Simulation summary

* La$_2$Pa$_2$Se$_7$ (Imm2, no. 44): r²SCAN+rVV10 magnetisation 0.079 T, spin polarisation at Fermi level 74 %
* Sr$_4$PdGa (C2/c, no. 15): r2SCAN meta-GGA magnetisation 0.027 T, spin polarisation at Fermi level 9 %
* Ru$_2$MnGe (P4/mmm, no. 123): r2SCAN meta-GGA magnetisation 0.68 T, spin polarisation at Fermi level 48 %
* AgMoF$_6$ (P$\bar{1}$, no. 2): r²SCAN+U magnetisation 0.094 T
* TaPd$_{12}$Au$_3$ (P4/mmm, no. 123): r2SCAN meta-GGA magnetisation 0.051 T, spin polarisation at Fermi level -20 %
* C$_{10}$H$_{24}$CoN$_2$O$_{16}$S$_2$ (P$\bar{1}$, no. 2): r²SCAN+U+rVV10 magnetisation 0.073 T
* Ba5PtAg (P21/m): r2SCAN meta-GGA magnetisation 0.015 T, spin polarisation at Fermi level 0.0 %
* MnTa$_2$F$_{12}$ (P$\bar{1}$, no. 2): r²SCAN+U+rVV10 magnetisation 0.29 T
* Fr2KVF6 (R-3m): r²SCAN+U magnetisation 0.12 T
* MnFeIrGa (F$\bar{4}$3m, no. 216): r2SCAN meta-GGA magnetisation 1.50 T, spin polarisation at Fermi level -59 %
* EuCo$_3$O$_6$ (C2/m, no. 12): r²SCAN+U magnetisation 0.63 T, spin polarisation at Fermi level 96 %
* VMo$_3$Cr$_4$ (Pmmm, no. 47): r2SCAN meta-GGA magnetisation 0.11 T, spin polarisation at Fermi level -26 %